Calculated properties

r²SCAN+rVV10 gives La6BiP2Te3 (space group C2/m) a mean Bader basin volume (La) of 24.1 Å³, a mean Bader basin volume (Bi) of 43.2 Å³, a mean Bader basin volume (P) of 34.1 Å³ and a mean Bader basin volume (Te) of 43.0 Å³.
HSE12 gives CoPd<sub>2</sub>Mn (space group I4/mmm) a theoretical band gap of 0.00 eV.
r²SCAN+rVV10 predicts that Bi<sub>3</sub>Ba<sub>5</sub> (space group P6<sub>3</sub>/mcm) has a theoretical band gap of 0.16 eV.
r²SCAN+rVV10 gives Sr<sub>6</sub>P<sub>3</sub>N (space group R-3) an elastic constant (C15) of 4.9 GPa.
r2SCAN predicts that ThCr2Si2-type TbIr2Si2 has a mean Bader charge (Tb) of 1.69 e, a mean Bader charge (Ir) of -1.61 e and a mean Bader charge (Si) of 0.77 e.
r²SCAN with HSE06 band edges predicts that Va<sub>Mg</sub> in Mg<sub>3</sub>SeS<sub>2</sub> (space group Immm) (Wyckoff position 2a at (0, 0, 0), chemical potentials most favourable to the defect) (remark: further charges may be stable) has a formation energy with Fermi level in mid gap of 0.40 eV.
GFN1-xTB (tight binding) gives TiO (space group P-62m) (-0.8% biaxial strain in the (10-10) plane) a lowest optical phonon at the zone centre (negative if imaginary) of 169.5 cm⁻¹.
r²SCAN+rVV10 predicts that Ru(CO)<sub>3</sub>(BF<sub>4</sub>)<sub>2</sub>·3H<sub>2</sub>O (space group R-3) has a mean Bader basin volume (Ru) of 12.3 Å³, a mean Bader basin volume (H) of 1.6 Å³, a mean Bader basin volume (B) of 1.0 Å³, a mean Bader basin volume (C) of 8.6 Å³, a mean Bader basin volume (O) of 16.6 Å³ and a mean Bader basin volume (F) of 14.6 Å³.